First-principles data

We ran r2SCAN+rVV10 on Rb2InGe4As7 in Cm and found that its unit-cell volume (28 atoms) is 826.0 Å³.